Computed values

According to r²SCAN+rVV10, BaMg2Sb2 (space group P-3m1) has an average QTAIM charge of Ba of 1.33 e, an average QTAIM charge of Mg of 1.55 e and an average QTAIM charge of Sb of -2.21 e.
At the r²SCAN+rVV10 level, Cs2LuScS4 (space group P-3m1) shows an average QTAIM charge of Cs of 0.78 e, an average QTAIM charge of Lu of 1.99 e, an average QTAIM charge of Sc of 1.90 e and an average QTAIM charge of S of -1.36 e.
According to r²SCAN, Cu2CoTi3S8 (space group R-3m) has an average QTAIM charge of Cu of 0.62 e, an average QTAIM charge of Co of 0.84 e, an average QTAIM charge of Ti of 1.83 e and an average QTAIM charge of S of -0.95 e.
At the r²SCAN+rVV10 level, C8H5N4NaO4 (space group P-1) shows an average QTAIM charge of Na of 0.90 e, an average QTAIM charge of C of 0.78 e, an average QTAIM charge of O of -1.24 e, an average QTAIM charge of N of -1.29 e and an average QTAIM charge of H of 0.60 e.
According to r²SCAN, Cs2PbHgO4 (space group C2) has an average QTAIM charge of Cs of 0.85 e, an average QTAIM charge of Pb of 1.83 e, an average QTAIM charge of Hg of 0.93 e and an average QTAIM charge of O of -1.11 e.
According to r²SCAN+U, RbVF4 (space group C2/c) has an average QTAIM charge of Rb of 0.92 e, an average QTAIM charge of V of 2.13 e and an average QTAIM charge of F of -0.76 e.
According to r²SCAN, V3Ru4Ge (space group Pmmm) has an average QTAIM charge of V of 1.13 e, an average QTAIM charge of Ru of -0.90 e and an average QTAIM charge of Ge of 0.22 e.
According to r²SCAN, W3B (space group Cmcm) has an average QTAIM charge of W of 0.38 e and an average QTAIM charge of B of -1.13 e.
At the r²SCAN+rVV10 level, C14H10N4O6 (space group P2_1/c) shows an average QTAIM charge of C of 0.25 e, an average QTAIM charge of H of 0.20 e, an average QTAIM charge of O of -0.74 e and an average QTAIM charge of N of -0.26 e.
At the r²SCAN level, Ti11Rh4Zn9 (space group Cmmm) shows an average QTAIM charge of Ti of 1.22 e, an average QTAIM charge of Rh of -1.63 e and an average QTAIM charge of Zn of -0.77 e.
At the r²SCAN level, CdTi(PO4)2 (space group C2/m) shows an average QTAIM charge of Cd of 1.46 e, an average QTAIM charge of Ti of 2.45 e, an average QTAIM charge of P of 3.89 e and an average QTAIM charge of O of -1.46 e.
At the r²SCAN level, In7Te (space group Fm-3m) shows an average QTAIM charge of In of 0.11 e and an average QTAIM charge of Te of -0.75 e.
At the r²SCAN level, Na3CuH4 (space group Pmn2_1) shows an average QTAIM charge of Na of 0.82 e, an average QTAIM charge of Cu of 0.12 e and an average QTAIM charge of H of -0.65 e.
According to r²SCAN+rVV10, Tl2HgGe2Cl6 (space group P-1) has an average QTAIM charge of Tl of 0.75 e, an average QTAIM charge of Hg of 0.02 e, an average QTAIM charge of Ge of 1.12 e and an average QTAIM charge of Cl of -0.62 e.
At the r²SCAN level, Ba2Pt5Ag5 (space group Pmmm) shows an average QTAIM charge of Ba of 1.37 e, an average QTAIM charge of Pt of -0.56 e and an average QTAIM charge of Ag of 0.01 e.
At the r²SCAN level, CaTa2O6 (space group Pm-3) shows an average QTAIM charge of Ca of 1.64 e, an average QTAIM charge of Ta of 3.06 e and an average QTAIM charge of O of -1.29 e.
At the r²SCAN level, Zr8Pd3In (space group P4/mmm) shows an average QTAIM charge of Pd of -1.56 e and an average QTAIM charge of In of -1.05 e.
According to r²SCAN, Cs2Th(AsO4)2 (space group I4_1/amd) has an average QTAIM charge of Cs of 0.90 e, an average QTAIM charge of Th of 2.91 e, an average QTAIM charge of As of 2.81 e and an average QTAIM charge of O of -1.29 e.
At the r²SCAN+rVV10 level, Rb3OCl (space group Pnma) shows an average QTAIM charge of Rb of 0.78 e, an average QTAIM charge of O of -1.49 e and an average QTAIM charge of Cl of -0.86 e.
At the r²SCAN+rVV10 level, YCoB (space group P4/nmm) shows an average QTAIM charge of Y of 1.25 e, an average QTAIM charge of Co of -0.26 e and an average QTAIM charge of B of -0.99 e.
At the r²SCAN level, PdCuAg (space group C2/m) shows an average QTAIM charge of Pd of -0.26 e, an average QTAIM charge of Cu of 0.21 e and an average QTAIM charge of Ag of 0.05 e.
At the r²SCAN+rVV10 level, Rb3InBi2 (space group Ibam) shows an average QTAIM charge of Rb of 0.72 e, an average QTAIM charge of In of 0.28 e and an average QTAIM charge of Bi of -1.22 e.
At the r²SCAN+rVV10 level, TlTcHBr6 (space group P1) shows an average QTAIM charge of Tl of 0.73 e, an average QTAIM charge of Tc of 1.40 e, an average QTAIM charge of H of 0.28 e and an average QTAIM charge of Br of -0.40 e.
According to r²SCAN+U, EuCu(CO3)2 (space group C2/c) has an average QTAIM charge of Eu of 2.06 e, an average QTAIM charge of Cu of 0.95 e, an average QTAIM charge of C of 2.37 e and an average QTAIM charge of O of -1.29 e.